L21 Co2GaMn
functional: MS-PBEl
cell volume V: 182.0 Å³
number of formula units Z: 4

stannite Cu2HgS4Sn
functional: LDA
unit cell volume: 324.0 Å³
number of atoms in the cell: 16

Cr4Mg (space group I4/m)
functional: PBEsol
unit cell volume (Z = 2): 122.8 Å³
volume per atom: 12.28 Å³

AlB4N3P2 (space group R3m)
functional: GFN1-xTB (tight binding)
cell volume V (hexagonal axes): 284.9 Å³
number of formula units Z: 3

Te6Zr5 (space group P-3m1, #164)
functional: PBEsol
cell volume V (33 atoms): 824.3 Å³
volume per atom: 24.98 Å³

Al15Li2O32TaZn6 (space group R-3m, #166)
functional: r2SCAN
volume of the conventional unit cell (hexagonal axes, Z = 3): 1604 Å³
volume per atom: 9.550 Å³

Rh2Ru (space group I4/mmm, #139)
functional: MS0
conventional cell volume: 81.01 Å³
number of formula units Z: 2

ZnCuP2O7 (space group P1)
functional: r2SCAN
unit cell volume (Z = 1): 120.6 Å³
volume per atom: 10.96 Å³